Crystal; Space group; Case; Functional; Energy in PBEsol above the mixture of its competing phases [meV per atom]
Hf3Hg2N2; R-3m; compare: mixture; PBEsol against the same mixture relaxed again; 33
Tl2RaGeTe4; P-421c; compare: mixture; PBEsol against the same mixture relaxed again; 1